DFT results

FrK5F6 (space group C2/m) / r²SCAN / electrons per atom (filled shells, K 3p): 6.0 / band centre from the valence band top (filled shells, K 3p): -10.13 eV / electrons per atom (filled shells, F 2p): 5.8 / band centre from the valence band top (filled shells, F 2p): -0.54 eV
PuCoC2 (space group Amm2) / r²SCAN / energy of formation: -0.2 eV/atom
VAuGa (space group P4/nmm) / r²SCAN / field gradient Vzz (V): 1.94 ×10²¹ V/m² / field gradient's asymmetry (V): 0.00 / quadrupole coupling size (V): 2.44 MHz / highest NQR line (V): 0.523 MHz / field gradient Vzz (Ga): -2.78 ×10²¹ V/m² / field gradient's asymmetry (Ga): 0.00
Pb2CdSe2Te (space group P3m1) / PBEsol / energy of formation: -0.4 eV/atom